Q: What does r²SCAN give for Ba4PtAg2 (space group C2/m, No. 12)?
A: The mean Ba Bader volume is 39.5 Å³, the mean Pt Bader volume is 44.2 Å³ and the mean Ag Bader volume is 39.0 Å³.